Computed values

AlWNbB2 in Cmcm, #63 by a learned potential, on a structure that the potential relaxed and DFT didn't -> mean atomic volume of the structure optimised with a machine-learned potential and not with DFT 11.50 Å3/atom, MLIP formation energy (MLIP-relaxed structure, no DFT relaxation) -0.419 eV/atom, ML-potential decomposition energy (negative if stable, structure relaxed by the potential and not by DFT) 111 meV atom⁻¹
MnTl2Br5 in Cm, #8 by r²SCAN+U+rVV10 -> atomic volume 32.8 Å3/atom
L12 Pt3Cr in Pm-3m, #221 by r²SCAN -> density of electronic states g(E) within roughly 0.4 eV on either side of the Fermi level 1.089 states/eV per atom, spin polarization P close to the Fermi level 49.83 %, largest on-site spin moment 3.178 μ_B [experiment: ordered moment = 2.22 μB (for Cr, 300 K, ordered alloy)]
MgB7 in Imma, #74, (110) surface plane, outermost layer half a layer of B, subsurface B, from the bulk band edges by HSE06 -> surface electron affinity χ 3.28 eV
NdAuIn in P-62m by r²SCAN -> compression modulus 86 GPa
Ti4SrN6 in Cmcm, #63 by r²SCAN -> hole effective mass along the a axis 0.69 m₀, b-axis hole effective mass 1.4 m₀, m_h* (∥ c) 4.3 m₀
Bi4Te3Se3 in Cm by r²SCAN with spin–orbit coupling (remark: The undoped crystal's own electrons and holes change the coefficient by 10 μV/K or more up to 10¹⁸ per cm³ at 300 K, up to 10¹⁹ at 600 K and up to 10²⁰ at 900 K, and the second set's often at heavier doping and lower temperature too. Those values, of which some even have their sign reversed, hang on the gap, and on giving electrons and holes the same relaxation time. r2SCAN usually makes a gap too narrow. HSE06 gives these bands a gap of 0.21 eV) -> Seebeck coefficient S of the undoped material at room temperature -5 μV/K, Seebeck coefficient S of the undoped material at 600 K -12 μV/K
NpInNa2Se4 in P2/m, #10 by r²SCAN+rVV10 -> atomic volume 25.3 Å3/atom
Rb4Ce3PuS8 in R-3m by r²SCAN+rVV10 shifted to the HSE06 gap -> computed absorption onset energy minus bandgap 0.00 eV, energy at which direct absorption first reaches 10 per micrometre 4.56 eV, α_dir(589 nm) 0.00 per μm, η_max of an ideal 0.5 μm thick solar cell (direct transitions only) 8.2 %
W2MnCl10 in C2/c, #15 by r²SCAN+U+rVV10 -> formation energy -1.14 eV/atom
Al2Au3Sc in P4/mmm, #123 by PBEsol -> density of electronic states g(E) within roughly 0.2 eV on either side of the Fermi level 0.417 states/eV per atom, shear modulus (VRH average) 29.23 GPa, E_VRH 81.60 GPa, elastic constant C11 145.6 GPa, elastic constant C12 124.5 GPa, elastic constant C13 114.5 GPa
TiNiRuRh in Pmmm by r²SCAN -> magnitude of C_Q(Ni) 1.08 MHz, highest Ni NQR frequency 0.555 MHz, EFG tensor eigenvalue V_zz for Ru -3.76 ×10²¹ V/m², EFG asymmetry parameter η at the Ru site 0.58, magnitude of C_Q(Ru) 41.8 MHz, highest Ru NQR frequency 11.9 MHz
SnPd2Ba in Pmmn, #59 by r²SCAN -> imaginary part of the dielectric constant due to interband transitions at 3 eV 6.6, imaginary part of the dielectric constant due to interband transitions at 5 eV 5.2
CdAg2GeSTe3 in Ama2, #40 by PET-OMat-S (machine-learned potential) -> shear modulus (VRH average) 13.28 GPa, E_VRH 35.70 GPa, highest Gamma-point phonon wavenumber of the calculated cell 286.2 1/cm, polycrystalline Poisson's ratio ν (Hill average) 0.344, aggregate compressional wave velocity V_P 3.182 km/s, speed of sound (shear waves, polycrystal) 1.550 km/s
PtIn2 in Fm-3m, at 300 K by r²SCAN -> frequency below which phonons contribute 50% of κ_L 43 1/cm, frequency below which phonons contribute 90% of κ_L 116 1/cm
Pd2Si on AlGaSb2(110) by r²SCAN with HSE06 band edges (remark: this method failed a lab check: a barrier's change between two contacts on one III–V crystal; this method failed a lab check: a barrier's change between two nitrides or other such compounds on Si or Ge) -> Φ_Bn 0.488 eV, Φ_Bp 0.359 eV